formula; functional; remark; sheet carrier density [10¹²/cm²]; ⟨ΦB⟩ [eV]; smallest buckling of any nitride plane [Å]; 2DEG depth [Å]; energy splitting between quantized subbands [eV]
TaC on nitride planes Al·Al·Al·Al·Al·Al·Al·Al·Al·Al on GaN at +0% strain, In in channel plane 2; PBE; planes in order from the GaN; 15.9; 2.01; 0.58; 3.86; 0.799